Calculated properties

Within r2SCAN+rVV10, the TaTiSrTl5Se8(1 0 0) surface (P2) is found to have an E_surf of 0.32 J m-2. Within HSE06, AlMnBr5 (C2/c) is found to have a calculated energy band gap of 4.20 eV.